Q: What does r2SCAN give for Ti3Ga [Pm-3n]?
A: The net spin moment is 0.00 Bohr magnetons per atom.

Q: What does HSE06 give for PuTl3 [Pm-3m] (+4.5% biaxial strain in the (111) plane, other dimensions held)?
A: The net spin moment is 0.00 Bohr magnetons per atom.

Q: What does r2SCAN give for Y2Pa3C7 [I4/mmm]?
A: The net spin moment is 0.00 Bohr magnetons per atom.

Task: estimate the r2SCAN result for ordered GaSb0.5P0.5 [P-4m2].
Answer: net spin moment 0.00 Bohr magnetons per atom

Task: estimate the HSE06 result for Fe6InSi [R-3m] (FM spin arrangement).
Answer: net spin moment 2.01 Bohr magnetons per atom

Task: estimate the r2SCAN result for YNi4Cu [P-6m2].
Answer: net spin moment 0.21 Bohr magnetons per atom

Task: estimate the PBEsol+U+SOC result for RbPrS2 [R-3m].
Answer: net spin moment 0.48 Bohr magnetons per atom

Q: What does WC give for MgMnAu2 [Fm-3m]?
A: The net spin moment is 1.00 Bohr magnetons per atom.

Task: estimate the r2SCAN+U result for Rb2NpBr6 [P4/mnc].
Answer: net spin moment 0.00 Bohr magnetons per atom

Task: estimate the r2SCAN result for RbBaBi2MnFe3O10 [Pmm2].
Answer: net spin moment 0.00 Bohr magnetons per atom

Q: What does r2SCAN+rVV10 give for Mn6RuPd [Pm-3] (remark: not the ground state; doubtful)?
A: The net spin moment is 2.79 Bohr magnetons per atom.

Task: estimate the PBEsol result for Zr3Co3ZnHg2 [Amm2].
Answer: net spin moment 0.04 Bohr magnetons per atom

Task: estimate the r2SCAN+U result for K2NiRh3F12 [R-3m].
Answer: net spin moment 0.06 Bohr magnetons per atom

Q: What does r2SCAN give for Fe15Rh [Pm-3m]?
A: The net spin moment is 2.57 Bohr magnetons per atom.

Task: estimate the r2SCAN+U+rVV10 result for Li3Mn2Br8 [C2/m].
Answer: net spin moment 0.69 Bohr magnetons per atom

Q: What does PBEsol give for double perovskite Sr2CrNbO6 (FM spin arrangement)?
A: The net spin moment is 0.30 Bohr magnetons per atom.

Q: What does r2SCAN give for Mo6OsSi [Pm-3]?
A: The net spin moment is 0.00 Bohr magnetons per atom.

Q: What does r2SCAN give for YFeIr [Imma]?
A: The net spin moment is 0.90 Bohr magnetons per atom.

Q: What does r2SCAN+U give for Ba2NiPdO5 [Cmmm]?
A: The net spin moment is 0.00 Bohr magnetons per atom.

Q: What does BEEF-vdW give for Fe5Pt4Ni [P4/mmm] (uniaxially strained by -1.5% along [001])?
A: The net spin moment is 1.62 Bohr magnetons per atom.

Task: estimate the r2SCAN result for Pa2AgAl3 [P6_3/mmc].
Answer: net spin moment 0.00 Bohr magnetons per atom

Q: What does r2SCAN give for CsGd(SeO4)2 [P-3]?
A: The net spin moment is 0.58 Bohr magnetons per atom.

Q: What does r2SCAN give for SrZn12 [Fm-3c]?
A: The net spin moment is 0.00 Bohr magnetons per atom.

Task: estimate the LDA result for NiZrO3 [R-3] (+0.5% (10-10) biaxial strain).
Answer: net spin moment 0.40 Bohr magnetons per atom